Calculated properties

DFT-r2SCAN predicts that C1 Cu2 Y6 [#14] has an energy above hull of 19 meV/atom, a cohesive energy of 4.69 eV/atom, a states at Fermi level of 1.05 per eV per atom, an unenhanced Sommerfeld coefficient of 22.23 mJ/(mol K²) and a density of 5.03 g/cm³.
DFT-r2SCAN predicts that In1 P1 Pt5 [#123] has an energy above hull of 0.0 meV/atom, a cohesive energy of 5.39 eV/atom, a states at Fermi level of 0.18 per eV per atom, an unenhanced Sommerfeld coefficient of 2.94 mJ/(mol K²), a density of 16.88 g/cm³ and a formation energy with spin-orbit coupling of -0.466 eV/atom.
DFT-r2SCAN gives Nb [#229] an energy above hull of 0.0 meV/atom, a cohesive energy of 6.43 eV/atom, a states at Fermi level of 1.42 per eV per atom, an unenhanced Sommerfeld coefficient of 3.34 mJ/(mol K²) and a density of 8.57 g/cm³. Measurements on Nb (Im-3m) find a cohesive energy of 175 kcal/mol, or 7.59 eV per atom (298 K), a Sommerfeld coefficient of 7.8 mJ/(mol K²) (normal state, critically selected value, low-temperature calorimetry) and a density of 8.57 g/cm³ (cubic, 298 K).
DFT-r2SCAN gives Ag9 Mg2 Sn1 [#123] an energy above hull of 18 meV/atom, a cohesive energy of 2.78 eV/atom, a states at Fermi level of 0.24 per eV per atom, an unenhanced Sommerfeld coefficient of 6.8 mJ/(mol K²), a density of 8.80 g/cm³ and a formation energy with spin-orbit coupling of -0.069 eV/atom.
DFT-r2SCAN gives Al1 Y3 Zn3 [#12] an energy above hull of 37 meV/atom, a cohesive energy of 3.32 eV/atom, a states at Fermi level of 0.84 per eV per atom, an unenhanced Sommerfeld coefficient of 13.79 mJ/(mol K²) and a density of 5.20 g/cm³.
r2SCAN+U+rVV10 predicts that Tl2AgMnBr6 [R-3] has an energy above hull of 34 meV/atom, a states at Fermi level of 0.14 per eV per atom, an unenhanced Sommerfeld coefficient of 3.4 mJ/(mol K²), a density of 6.04 g/cm³ and a formation energy with spin-orbit coupling of -0.812 eV/atom.
DFT-r2SCAN gives Fe1 Mg1 Sc4 [#216] an energy above hull of 100 meV/atom, a cohesive energy of 3.70 eV/atom, a states at Fermi level of 0.96 per eV per atom, an unenhanced Sommerfeld coefficient of 13.62 mJ/(mol K²) and a density of 3.27 g/cm³.
DFT-r2SCAN gives Hf2V3Co [R-3m] an energy above hull of 0.0 meV/atom, a cohesive energy of 5.40 eV/atom, a states at Fermi level of 0.50 per eV per atom, an unenhanced Sommerfeld coefficient of 7.02 mJ/(mol K²), a density of 10.2 g/cm³ and a formation energy with spin-orbit coupling of -0.157 eV/atom.
DFT-r2SCAN gives SmTiGe [P4/nmm] an energy above hull of 8 meV/atom, a states at Fermi level of 0.61 per eV per atom, an unenhanced Sommerfeld coefficient of 4.29 mJ/(mol K²), a density of 6.81 g/cm³ and a net moment without 4f moments of 1.46 μB per formula unit.
DFT-r2SCAN gives ZrRh4Zn2In [P4/mmm] an energy above hull of 0.0 meV/atom, a cohesive energy of 4.80 eV/atom, a states at Fermi level of 0.20 per eV per atom, an unenhanced Sommerfeld coefficient of 3.84 mJ/(mol K²) and a density of 10.3 g/cm³.
DFT-r2SCAN gives Sc6Sn2B [Fm-3m] an energy above hull of 15 meV/atom, a cohesive energy of 4.69 eV/atom, a states at Fermi level of 0.61 per eV per atom, an unenhanced Sommerfeld coefficient of 12.87 mJ/(mol K²), a density of 4.47 g/cm³ and a formation energy with spin-orbit coupling of -0.593 eV/atom.
r2SCAN+rVV10 predicts that Se3 Te4 Y8 Zn1 [#166] has an energy above hull of 14 meV/atom, a cohesive energy of 5.04 eV/atom, a states at Fermi level of 0.47 per eV per atom, an unenhanced Sommerfeld coefficient of 17.9 mJ/(mol K²), a density of 5.95 g/cm³ and a formation energy with spin-orbit coupling of -1.622 eV/atom.
DFT-r2SCAN gives Fe10 W2 Y1 [#71] an energy above hull of 84 meV/atom, a cohesive energy of 5.05 eV/atom, a states at Fermi level of 0.51 per eV per atom, an unenhanced Sommerfeld coefficient of 15.7 mJ/(mol K²), a density of 9.48 g/cm³ and a formation energy with spin-orbit coupling of 0.082 eV/atom.
DFT-r2SCAN predicts that Y3CoNi2 [P4/mmm] has an energy above hull of 43 meV/atom, a cohesive energy of 4.64 eV/atom, a states at Fermi level of 0.49 per eV per atom, an unenhanced Sommerfeld coefficient of 6.96 mJ/(mol K²) and a density of 6.37 g/cm³.
DFT-r2SCAN gives La3 Ni1 Pt8 [#8] an energy above hull of 78 meV/atom, a cohesive energy of 6.07 eV/atom, a states at Fermi level of 0.60 per eV per atom, an unenhanced Sommerfeld coefficient of 16.9 mJ/(mol K²), a density of 14.64 g/cm³ and a formation energy with spin-orbit coupling of -0.886 eV/atom.
DFT-r2SCAN gives In2 Pd2 Y1 [#129] an energy above hull of 111 meV/atom, a cohesive energy of 4.10 eV/atom, a states at Fermi level of 0.52 per eV per atom, an unenhanced Sommerfeld coefficient of 6.15 mJ/(mol K²) and a density of 8.26 g/cm³.